First-principles data

| Formula | Space group | Case | Functional | Result | measured |
|---|---|---|---|---|---|
| RuGaO$_{3}$ | R-3 | - | PBEsol+DMFT | electronic heat capacity coefficient γ 25.355 mJ/(mol K²) | - |
| V$_{3}$B$_{4}$ | C2/m | - | PBEsol+DMFT | electronic heat capacity coefficient γ 7.854 mJ/(mol K²) | - |
| Ti$_{5}$Si | R32 | 7.5 GPa | PBEsol+DMFT | electronic heat capacity coefficient γ 13.344 mJ/(mol K²) | - |
| La$_{2}$Co$_{2}$In$_{2}$C | C2/m | - | r²SCAN | energy above hull 112 meV/atom; cohesive energy 4.56 eV/atom; states at Fermi level 0.65 per eV per atom; unenhanced Sommerfeld coefficient 10.64 mJ/(mol K²); density 7.23 g/cm³ | - |
| Bi6SnSe10 | R-3m | - | r²SCAN+rVV10 | vibrational entropy (50 K) 144 J/(mol K); vibrational entropy (100 K) 348 J/(mol K); vibrational entropy (200 K) 612 J/(mol K); vibrational entropy (298 K) 775 J/(mol K); vibrational entropy (600 K) 1068 J/(mol K); vibrational entropy (1000 K) 1284 J/(mol K) | - |
| ScNi | Pm-3m | - | r²SCAN, harmonic | ratio of the lowest phonon gap's upper edge to its lower (1 if there is no gap) by r2SCAN 1; zero-point energy by r2SCAN 29.9 meV per atom; vibrational entropy at 298 K by r2SCAN 68.0 J/(mol K) | - |
| Co4InNi | P-6m2 | - | PBEsol+DMFT | electronic heat capacity coefficient γ 136.80 mJ/(mol K²) | - |
| BaCaLa$_{2}$Se$_{4}$ | P2/m | - | r²SCAN+rVV10 | energy above hull 72 meV/atom; cohesive energy 5.21 eV/atom; states at Fermi level 0.44 per eV per atom; unenhanced Sommerfeld coefficient 8.32 mJ/(mol K²); density 5.46 g/cm³ | - |
| Ni$_{3}$PdSe$_{6}$ | R3 | - | r²SCAN | energy above hull 60 meV/atom; cohesive energy 3.62 eV/atom; states at Fermi level 0.45 per eV per atom; unenhanced Sommerfeld coefficient 10.7 mJ/(mol K²); density 6.91 g/cm³ | - |
| Ta6Cr7 | R-3m | - | r²SCAN | energy above hull 63 meV/atom; cohesive energy 5.49 eV/atom; states at Fermi level 0.79 per eV per atom; unenhanced Sommerfeld coefficient 24.2 mJ/(mol K²); density 12.72 g/cm³; formation energy with spin-orbit coupling 0.053 eV/atom | - |
| Cu6InGe | P-6m2 | - | r²SCAN | energy above hull 42 meV/atom; cohesive energy 3.68 eV/atom; states at Fermi level 0.29 per eV per atom; unenhanced Sommerfeld coefficient 5.52 mJ/(mol K²); density 8.98 g/cm³ | - |
| Mo$_{2}$C | P-3m1 | - | r²SCAN | isochoric heat capacity (50 K) 8.4 J/(mol K); isochoric heat capacity (100 K) 28.8 J/(mol K); isochoric heat capacity (200 K) 49.2 J/(mol K); isochoric heat capacity (298 K) 59.4 J/(mol K); isochoric heat capacity (600 K) 69.9 J/(mol K); isochoric heat capacity (1000 K) 72.9 J/(mol K) | Mo2C (phase not stated): heat capacity = 60.2 J/(mol K) (298.15 K) |
| Ti2IrTe6 | C2/m | - | r²SCAN+rVV10 | energy above hull 45 meV/atom; cohesive energy 4.23 eV/atom; states at Fermi level 0.26 per eV per atom; unenhanced Sommerfeld coefficient 5.58 mJ/(mol K²); density 7.17 g/cm³; formation energy with spin-orbit coupling -0.613 eV/atom | - |
| Ti$_{7}$WN$_{8}$ | Fm-3m | - | r²SCAN | energy above hull 53 meV/atom; cohesive energy 6.65 eV/atom; states at Fermi level 0.41 per eV per atom; unenhanced Sommerfeld coefficient 15.5 mJ/(mol K²); density 6.86 g/cm³; formation energy with spin-orbit coupling -1.703 eV/atom | - |
| SrCa$_{2}$LaRh | P4/mmm | - | r²SCAN | energy above hull 31 meV/atom; cohesive energy 3.37 eV/atom; states at Fermi level 0.81 per eV per atom; unenhanced Sommerfeld coefficient 9.50 mJ/(mol K²); density 3.67 g/cm³ | - |
| MoSiP$_{3}$O$_{11}$ | R-3c | - | r²SCAN+U | isochoric heat capacity (50 K) 34 J/(mol K); isochoric heat capacity (100 K) 91 J/(mol K); isochoric heat capacity (200 K) 182 J/(mol K); isochoric heat capacity (298 K) 243 J/(mol K); isochoric heat capacity (600 K) 334 J/(mol K); isochoric heat capacity (1000 K) 371 J/(mol K) | - |